LiAu₂ (Pnma)
functional: r2SCAN meta-GGA
cell volume (12 atoms): 196.9 Å³

ZrRhPtIn (I4̄m2)
functional: r²SCAN+SOC
conventional cell volume (8 atoms): 138.1 Å³

Be (P6₃/mmc)
functional: WC
cell volume (2 atoms): 15.83 Å³

TiMoRu₂ (P4/mmm)
functional: r2SCAN meta-GGA
volume of the unit cell: 58.25 Å³
number of formula units Z: 1